Simulation summary

compound; space group; theory; result
BaSr2Te2S; C2/c; r2SCAN+D3(BJ)+SOC; "unit cell volume 857.5 Å³; number of formula units Z 4; volume per atom 35.73 Å³"
MnFeHfSn2; I-4m2; HSE06; unit cell volume (10 atoms) 197.1 Å³
monoclinic MnRu₂; C2/m, #12; r2SCAN; "conventional cell volume 161.8 Å³; number of atoms in the cell 12"
trigonal LuSiI; P3̄m1, #164; r2SCAN+rVV10; cell volume (Z = 2) 156.7 Å³
L12-ordered Pt₃Cu; -; PET-OMat-S (machine-learned potential); cell volume V (4 atoms) 58.92 Å³
rhombohedral SrMgSe₂; R3̄m, #166; PET-OMat-S+D3(BJ) (machine-learned potential); "unit cell volume (hexagonal axes) 296.3 Å³; number of atoms in the cell 12"
cubic MgZnCo₄S₈; F4̄3m, #216; PBEsol; unit cell volume (56 atoms) 881.9 Å³
triclinic In₆HgTe₄; P1̄, #2; PBEsol; "cell volume V 328.3 Å³; number of atoms in the cell 11; volume per atom 29.84 Å³"
monoclinic Sr₂LuSbO₆; C2/m, #12; SevenNet-0 (machine-learned potential); "unit cell volume (Z = 2) 281.1 Å³; volume per atom 14.05 Å³"
orthorhombic Ca₃Ag₈Ga₃; Immm, #71; r2SCAN; unit cell volume (28 atoms) 583.5 Å³
thortveitite-type Sc₂Ge₂O₇; C2/m, #12; r2SCAN; unit-cell volume (22 atoms) 274.3 Å³
Sr7Al4Ge9; Fmm2; r2SCAN; "volume of the conventional unit cell 2089 Å³; number of atoms in the cell 80; volume per atom 26.11 Å³"